| Compound | Space group | System | Theory | Remark | Result |
|---|---|---|---|---|---|
| Li2Mg4Zn3 | P-3m1 | - | r²SCAN | - | mean E_vac for a set of vacancies 0.08 eV |
| TaVIr2O8 | Immm | - | N12 | - | density of states within about 0.4 eV of the Fermi energy 0.492 states/eV per atom; largest local spin magnetic moment μ_spin 0.000 μ_B |
| amorphous Si3N4 | - | tantalum-on-silicon substitution (Ta_Si), mean of the individual site values | HSE | this method failed its lab check in oxides; a learned potential made the glass | effective correlation energy U for charge state 0 0.05 eV |
| FeRh3Ga2 | P-3m1 | - | r²SCAN | - | saturation magnetisation μ_0M_s 0.63 T; P(EF) -65 % |